| Crystal | Space group | System | Method | Remark | Result | observed |
|---|---|---|---|---|---|---|
| Li2LaSbSe4 | Imma | - | r²SCAN+rVV10 | - | energy above hull 40 meV/atom; cohesive energy 3.96 eV/atom; density 5.02 g/cm³; formation energy with spin-orbit coupling -1.319 eV/atom | - |
| TiVSn2S8 | P-3m1 | - | PBEsol+SOC | - | net moment 0.08 μB per atom | - |
| BaAuIn6 | P4/mmm | - | r2SCAN | - | width of hyperbolic range 0.00 eV; mean interband ε2 from 800 to 2500 nm 31 | - |
| SrP | P-62m | - | r²SCAN and r²SCAN+rVV10 | signs depend on the cell's orientation | Pockels coefficient (r11) 0.38 pm/V | - |
| MoCrRh6 | P4/mmm | - | r2SCAN | - | field gradient Vzz (Mo) -1.21 ×10²¹ V/m²; field gradient's asymmetry (Mo) 0.00; quadrupole coupling size (Mo) 0.643 MHz; highest NQR line (Mo) 0.193 MHz; field gradient Vzz (Cr) 0.11 ×10²¹ V/m²; field gradient's asymmetry (Cr) 0.00 | - |
| Sr2Au3Cd5 | Cmc21 | - | r2SCAN | - | bulk modulus 57 GPa | - |
| BaMgH4 | Cmcm | - | r2SCAN | - | nearest neighbours (Mg–H) 1.87 Å; nearest neighbours (Ba–H) 2.65 Å | - |
| Cu5Au3Zn3 | Cm | - | r2SCAN | - | energy of formation -0.07 eV per atom | - |
| NaSrP3O9 | P-1 | - | r²SCAN shifted to the HSE06 gap | - | refractive index at long wavelengths 1.57; electronic permittivity 2.47; refractive index at 589 nm 1.58; birefringence at long wavelengths 0.026; birefringence at 589 nm 0.027; Abbe number 84 | - |
| BaAgAuGeSe4 | C2 | electrons | HSE06+SOC | - | Seebeck coefficient at 900 K (doping 1e+18 per cm³) -491 μV/K; Seebeck coefficient at 900 K (doping 1e+19 per cm³) -367 μV/K; Seebeck coefficient at 900 K (doping 1e+20 per cm³) -193 μV/K; Seebeck coefficient at 900 K (doping 1e+21 per cm³) -88 μV/K | - |
| Nb5W3(103) slab | P4/mmm | - | r2SCAN | - | work function 4.40 eV | - |
| BaMn(PO4)2 | P-3 | at 300 K | r²SCAN+U | - | median free path (heat carriers) 11 nm; median speed (heat carriers) 2.9 km/s; median lifetime (heat carriers) 4.2 ps | - |
| VNICl3 | P-1 | at 300 K | r²SCAN+U+rVV10 | - | frequency below which heat is carried in 100 nm grains (50%) 35 cm-1; frequency below which heat is carried in 100 nm grains (90%) 104 cm-1 | - |
| KAgCoCl6 | C2 | - | r²SCAN+U+rVV10 | - | net moment 0.00 μB per atom | - |
| Mg3Ti4(PO4)6 | P-1 | - | r²SCAN+U shifted to the HSE06 gap | - | onset of direct absorption at 1 per μm 2.84 eV; calculated onset above band gap 0.01 eV; onset of direct absorption at 10 per μm 5.84 eV; direct absorption at 589 nm 0.00 per μm; efficiency of an ideal solar cell 0.5 μm thick by direct absorption 5.0 % | - |
| Zr3Ir2PdZn2Al | Amm2 | - | r2SCAN | - | electrons per atom (filled shells, Zr 4d) 3.1; band centre from the Fermi level (filled shells, Zr 4d) -2.56 eV; electrons per atom (filled shells, Ir 5d) 8.1; band centre from the Fermi level (filled shells, Ir 5d) -3.15 eV; electrons per atom (filled shells, Pd 4d) 9.4; band centre from the Fermi level (filled shells, Pd 4d) -3.69 eV | - |
| Ge4Te3Se | R3m | - | r²SCAN+rVV10 | - | highest mode slope -3.1 cm-1/GPa; highest mode Gruneisen parameter -0.61; least Gruneisen parameter of modes from 50 cm-1 -1.5; bulk modulus 35 GPa | - |
| NiPtSi2 | P21/m | neutral silicon vacancy (VSi), site 2e at 0.16 0.25 0.92, Si-rich | r2SCAN | - | unrelaxed formation energy 1.37 eV; change of net moment 0.0 μB | - |
| Hg3TeI4 | Cc | - | r²SCAN+rVV10 | - | density 6.76 g/cm³; energy above competing phases 26 meV/atom; cohesive energy 1.61 eV/atom | Hg3TeI4 (cubic, F-43m): density = 7.03 g/cm³ (experimental; cell contents Hg2.48Te0.8I3.20) |
| antiperovskite La3AlN | Pm-3m | - | PET-OMAD-S (machine-learned potential) | - | longitudinal speed of sound in a polycrystal 4.236 km/s; transverse speed of sound in a polycrystal 2.275 km/s; elastic Debye temperature 255.2 K | - |
| WMo4S4Se6 | Cm | sheet, 1 layer | r2SCAN | - | mean electron mass 0.46 electron masses | - |
| SrTiN2 | P4/nmm | - | r2SCAN | - | net moment 0.00 μB per atom | - |
| lanthanum iron borate (LaFe3(BO3)4) | R32 | - | HSE06 | - | sizes of the largest moments within atomic spheres (Fe) 4.07 μB | - |
| In2C3N6 | C2/m | - | r2SCAN | - | lowest optical phonon at the zone centre (negative if imaginary) 73.73 cm⁻¹; mean electronic relative permittivity 4.916; long-wavelength refractive index (mean over directions) 2.217 | - |
| RhSnTe | P21/c | -1.5% biaxial strain in the (010) plane | HSE06 | - | volume 21.6 Å³ per atom | - |
| La2BiSb | R-3m | - | r²SCAN+rVV10 | - | field gradient Vzz (La) 0.01 ×10²¹ V/m²; field gradient Vzz (Bi) 0.42 ×10²¹ V/m²; field gradient's asymmetry (Bi) 0.00; quadrupole coupling size (Bi) 4.31 MHz; highest NQR line (Bi) 0.719 MHz; field gradient Vzz (Sb) -0.28 ×10²¹ V/m² | - |
| NaClF2 | R-3m | - | r²SCAN shifted to the HSE06 gap | - | refractive index at long wavelengths 1.56; electronic permittivity 2.43; refractive index at 589 nm 1.58; birefringence at long wavelengths 0.491; birefringence at 589 nm 0.528; Abbe number 38 | - |
| NaSi2(AsO4)3(10-14) slab | R-3 | - | r²SCAN+rVV10 | - | surface semilocal ionisation energy 8.21 eV; surface semilocal electron affinity 3.85 eV | - |
| ThAsS | P4/nmm | (101) surface, 10.7 Å film | HSE06 | doubtful | density of states within about 0.2 eV of the Fermi level 0.230 states/eV per atom | - |
| Bi5In2O12 | C2/m | - | r²SCAN+rVV10 | - | volume 14.3 Å³ per atom | - |
| Y4Au3Ga | Pmm2 | - | r2SCAN | - | states at Fermi level with spin-orbit coupling 0.64 per eV per atom | - |
| neptunium tetrabromide (NpBr4) | P2/c | 237Np Mössbauer spectrum | r²SCAN+rVV10 | - | isomer shift against NpAl2 (Np) -2 mm/s | - |